Values from experiment

In the laboratory, Cd shows a Sommerfeld coefficient of 0.71 mJ/(mol K²).
According to lab measurements, SmTa2Al20 (Fd-3m, CeCr2Al20 type, in ordered state below 2.0 K) has a Sommerfeld coefficient of 3200 mJ/(mol K²).